First-principles data

According to HSE06 + spin-orbit coupling, conduction-band electrons in Zr$_{2}$Pd$_{2}$InBi (I$\bar{4}$2d, tetragonal) has a Seebeck coefficient at 300 K (doping 1e+18 per cm³) of -539 μV/K, a Seebeck coefficient at 300 K (doping 1e+19 per cm³) of -343 μV/K, a Seebeck coefficient at 300 K (doping 1e+20 per cm³) of -160 μV/K and a Seebeck coefficient at 300 K (doping 1e+21 per cm³) of -37 μV/K.